Ag₂F₆Ge [P2₁/c] by r²SCAN => high-frequency relative permittivity 2.40, ionic part of the relative permittivity 3.73, refr. index 1.55, optical anisotropy Δn 0.012, sub-gap reflectivity R 0.047, high-frequency polarizability α∞ 9.75 Å³ per formula unit
cobalt iron fluoride CoFeF₆ [P-1] by r2SCAN+U and HSE06 => high-frequency relative permittivity 2.78, ionic part of the relative permittivity 5.86, refr. index 1.67, optical anisotropy Δn 0.042, sub-gap reflectivity R 0.063, high-frequency polarizability α∞ 8.80 Å³ per formula unit
calcium aluminum oxide Ca₂Al₆O₁₁ [Pnnm] by PBE0 => high-frequency relative permittivity 2.81, lowest zone-center optical phonon frequency 50 1/cm, highest zone-centre vibrational frequency including the LO shift 982 1/cm
barium zinc vanadium oxide BaZnV₂O₇ [P2₁/c] by r²SCAN => high-frequency relative permittivity 3.73, ionic part of the relative permittivity 7.85, refr. index 1.93, optical anisotropy Δn 0.142, sub-gap reflectivity R 0.101, high-frequency polarizability α∞ 17.8 Å³ per formula unit